- TiSnS3Se (C2/m): PET-OMAD-S (machine-learned potential) lowest optical phonon at the zone centre (negative if imaginary) -48.22 cm⁻¹
- Ni2Cu2Al (I4/mmm), -1% biaxial strain in the (001) plane: PET-OMat-S (machine-learned potential) lowest optical phonon at the zone centre (negative if imaginary) 150.2 cm⁻¹
- MgGeTe₂ (R-3m): DFT-PBEsol lowest optical phonon at the zone centre (negative if imaginary) 71.70 cm⁻¹
- Mg5Pd (P4/mmm): EAM (force field) (remark: doubtful: it relaxed to a cell whose proportions differ from the given one's by over 8%) lowest optical phonon at the zone centre (negative if imaginary) 68.48 cm⁻¹
- calcium dioxide (Cmcm), constrained to the SrO₂ lattice: PET-OMat-S (machine-learned potential) lowest optical phonon at the zone centre (negative if imaginary) 70.55 cm⁻¹
- V2MoCr (Fm-3m), +1.5% uniaxial strain along [110], other dimensions held: DFT-r2SCAN lowest optical phonon at the zone centre (negative if imaginary) 232.9 cm⁻¹
- yttrium vanadium sulfide YVS₄ (P-1): r²SCAN+D3(BJ) lowest optical phonon at the zone centre (negative if imaginary) 80.63 cm⁻¹
- In₃BAs₃Sb (Pmm2): DFT-HSE06 lowest optical phonon at the zone centre (negative if imaginary) 37.00 cm⁻¹
- Ta₂NbAsSb₂ (Amm2): PET-OMAD-S (machine-learned potential) lowest optical phonon at the zone centre (negative if imaginary) 99.00 cm⁻¹
- diarsenic triselenide (C2/m), uniaxial [010] strain of -0.5%: MACE-MPA-0+D3(BJ) (machine-learned potential) lowest optical phonon at the zone centre (negative if imaginary) 45.07 cm⁻¹
- NbWSi₂C₄ (P3m1): DFT-r2SCAN lowest optical phonon at the zone centre (negative if imaginary) 87.81 cm⁻¹
- LaV2Si2C (P4/mmm): PET-OMAD-S (machine-learned potential) lowest optical phonon at the zone centre (negative if imaginary) 146.3 cm⁻¹